CsCl-type RhAl by r²SCAN => elastic constant (C11) 363 GPa, elastic constant (C12) 142 GPa, elastic constant (C44) 123 GPa
orthorhombic ZrO2 (space group No. 29) by r²SCAN => elastic constant (C44) 86.3 GPa, elastic constant (C55) 84.3 GPa, elastic constant (C66) 122 GPa
trigonal Hf3IrZn2 (space group No. 164) by r²SCAN => elastic constant (C11) 224 GPa, elastic constant (C12) 134 GPa, elastic constant (C13) 97.7 GPa, elastic constant (C33) 266 GPa, elastic constant (C44) 23.5 GPa, elastic constant (C14) 21.0 GPa
Sc2GaAs (space group Cmcm) by r²SCAN => elastic constant (C11) 138 GPa, elastic constant (C12) 48.9 GPa, elastic constant (C13) 62.6 GPa, elastic constant (C22) 169 GPa, elastic constant (C23) 37.0 GPa, elastic constant (C33) 153 GPa